Simulation summary

We ran SG4 on SrSiO3 [Pm-3m] and found that its volume of the unit cell is 48.82 Å³ and its number of formula units Z is 1.